Computed values

r²SCAN predicts that the (111) surface of Rb2NdP5O15 (Cc) has a surface energy σ of 0.71 J/m².
r²SCAN predicts that Cu2MgSiSe4 (Pmn21) has a √⟨u²⟩ per Cartesian component for Cu at 0 K of 0.054 Å, a √⟨u²⟩ per Cartesian component for Mg at 0 K of 0.062 Å, a √⟨u²⟩ per Cartesian component for Si at 0 K of 0.048 Å and a √⟨u²⟩ per Cartesian component for Se at 0 K of 0.043 Å.